Calculations on Si3CO8 [C2] with WC yield a unit cell volume of 330.8 Å³ and a number of formula units Z of 2.

Calculations on O8Se2Zr [Pnma] with DFT-r2SCAN yield a cell volume V of 579.5 Å³ and a number of formula units Z of 4.

Calculations on Ni [Fm-3m] with DFT-r2SCAN yield a volume of the unit cell of 42.07 Å³, a number of atoms in the cell of 4 and a volume per atom of 10.52 Å³.

Calculations on vanadium dioxyfluoride [P1] with DFT-r2SCAN yield a unit-cell volume (Z = 4) of 199.4 Å³.

Calculations on Cl2Cu3O6Se2 [C2/m] with r2SCAN+rVV10 yield a unit cell volume of 390.0 Å³, a number of atoms in the cell of 26 and a volume per atom of 15.00 Å³.

Calculations on Cu2Ga4Te7 [C2] with r2SCAN+rVV10 yield a unit cell volume of 740.7 Å³ and a number of atoms in the cell of 26.

With DFT-r2SCAN, we obtain for AlMgNiSc [Cmc21] a cell volume V of 273.3 Å³ and a number of formula units Z of 4.

Calculations on CdCsPrTe3 [Cmcm] with DFT-PBEsol yield a unit-cell volume of 902.6 Å³ and a number of formula units Z of 4.

Calculations on Ca5LiSnZn5 [Imm2] with DFT-HSE06 yield a unit cell volume (24 atoms) of 582.8 Å³ and a volume per atom of 24.28 Å³.

With r2SCAN+U, we obtain for magnesium molybdate [C2/m] a unit cell volume (Z = 4) of 460.3 Å³ and a volume per atom of 19.18 Å³.

With r2SCAN+rVV10, we obtain for BiBrHg3S3Se [P63mc] a cell volume V (18 atoms) of 477.7 Å³.

With DFT-HSE06, we obtain for Ta2AlSn3 [Fmm2] a volume of the unit cell (24 atoms) of 526.8 Å³.

With r2SCAN+rVV10, we obtain for Lu4PbSe3 [Pm-3m] a unit cell volume (Z = 1) of 190.2 Å³.

Calculations on Se8Ta5 [P63/mmc] with r2SCAN+rVV10 yield a unit cell volume (Z = 2) of 537.7 Å³.

With r2SCAN+D3(BJ), we obtain for N2OTe3 [Cc] a unit cell volume (24 atoms) of 482.9 Å³.

With DFT-r2SCAN, we obtain for ordered Na0.5Li0.5SbSe2 [R-3m] a volume of the unit cell (hexagonal axes) of 588.7 Å³, a number of atoms in the cell of 24 and a volume per atom of 24.53 Å³.